Calculated properties

With G₀W₀@r2SCAN, we obtain for TlPt2S3 [P-3m1] a minimum direct G0W0 band gap (r2SCAN starting point) of 1.37 eV and an offset of the smallest direct gap above the band gap in G0W0 starting from r2SCAN of 0.07 eV.
With GGA-PBEsol, we obtain for TiTaGe2 [P4/mmm] (remark: without LO-TO splitting) a highest optical phonon frequency at Γ of 257 cm^-1.
Calculations on vacancy-ordered double perovskite Br₆Cs₂Sn [Fm3̄m] with r²SCAN yield a density of 4.33 g/cm3 and a cohesive energy of 2.85 eV/atom.
Calculations on NaAuZn [Pnma] with r2SCAN+rVV10 yield a formation energy from the elements of -0.3 eV/atom.